{"compound": "ZrPt", "space_group": "Cmcm", "method": "PBEsol", "conventional cell volume [Å³]": 149.5, "number of atoms in the cell": 8, "volume per atom [Å³]": 18.69}
{"compound": "NaCu2PSeS3", "space_group": "Cm, monoclinic", "method": "PBEsol", "unit cell volume (16 atoms) [Å³]": 307.7}
{"compound": "Ag2BrCl", "space_group": "P4/mmm, tetragonal", "method": "PBEsol", "volume of the unit cell [Å³]": 86.23, "number of formula units Z": 1}
{"compound": "Tl2SbAsO6", "space_group": "P-31c", "method": "r²SCAN+rVV10", "unit cell volume (Z = 2) [Å³]": 327.4, "volume per atom [Å³]": 16.37}
{"compound": "BaAg2O2", "space_group": "I41/amd", "method": "r²SCAN", "cell volume V (Z = 4) [Å³]": 371.6}
{"compound": "C10H16N2O3Te4", "space_group": "C2/c, monoclinic", "method": "rVV10", "unit cell volume [Å³]": 1799, "number of formula units Z": 4, "volume per atom [Å³]": 12.85}
{"compound": "CaZn(CO3)2", "space_group": "I-42d, tetragonal", "method": "r²SCAN", "cell volume V (40 atoms) [Å³]": 454.8}
{"compound": "MgCd2HgTe4", "space_group": "Cm, monoclinic", "method": "PBEsol", "unit cell volume [Å³]": 545.7, "number of formula units Z": 2}